Simulation summary

Formula	Symmetry	Method	Isotropic shear modulus [GPa]	Aggregate Young's modulus [GPa]	Poisson's ratio (polycrystalline average)	Second-order elastic constant C11 [GPa]	Second-order elastic constant C12 [GPa]	Second-order elastic constant C13 [GPa]
chalcopyrite ZnSnP2	I-42d	DFT-PBEsol	40.7	103	0.265	108	55.1	55.0